DFT results

VHf2Pt2S10 [P-3m1] by PBEsol+DMFT -> linear specific heat coefficient γ 47.67 mJ/(mol K²)